DFT results

When C$_{10}$H$_{4}$Cl$_{2}$N$_{2}$S (P$\bar{1}$, No. 2) is calculated with mTASK, the hole effective mass (harmonic mean over directions) is 2.559 m_e. When Ta$_{2}$FeSr$_{3}$O$_{9}$ (C2/m, No. 12) is calculated with r2SCAN+U shifted to the HSE06 gap, the computed energy difference ΔE (absorption onset minus band gap) is 0.53 eV, the direct optical absorption onset E$_{onset}$ at 10 μm⁻¹ is 5.18 eV, the coefficient of direct absorption for 589 nm light is 0.00 per μm and the ideal solar cell efficiency for a 0.5 μm thick absorber with direct absorption only is 10.2 %. We ran r2SCAN with HSE06 band edges on N vacancy in orthorhombic BeSiN2 (Pna21) (site 4a at 0.08 0.62 0.37) and found that its (3+/1+) defect level above the top of the valence band is 1.02 eV, its (3+/1+) defect level below the bottom of the conduction band is 5.48 eV, its (1+/0) defect level above the top of the valence band is 4.57 eV, its (1+/0) defect level below the bottom of the conduction band is 1.93 eV, its (0/1−) defect level above the top of the valence band is 5.04 eV and its (0/1−) defect level below the bottom of the conduction band is 1.46 eV. When C$_{13}$H$_{13}$BrO$_{3}$ (Cc, No. 9) is calculated with r2SCAN+rVV10, the DOS effective mass m$_{d}$* of the conduction band is 4.4 m_e, the N$_{c}$ at 300 K is 2.3e+20 per cm³, the spacing of the two lowest CBs is 0.02 eV, the valence-band hole effective mass is 19 m_e, the density of states effective mass of holes is 12 m_e and the effective DOS N$_{v}$ (T = 300 K) is 1e+21 per cm³. We ran HSE on CH$_{5}$N$_{3}$ (P2$_{1}$2$_{1}$2$_{1}$, No. 19) and found that its computed energy band gap is 5.93 eV. When Na$_{2}$O (Fm$\bar{3}$m, No. 225) is calculated with r²SCAN, the unit-cell parameter a is 5.498 Å. Experimentally, it has a = 5.56 Å (cF12). We ran GGA-PBEsol on TlLaS$_{2}$ (R$\bar{3}$m, No. 166) and found that its average volume per atom is 28.0 Å^3/atom. We ran r2SCAN+rVV10 on LiAl$_{2}$O$_{6}$H$_{6}$Br layered double hydroxide and found that its E above hull is 0.0 meV per atom, its energy of cohesion is 4.53 eV atom⁻¹ and its volumetric mass density is 2.43 g/cm³.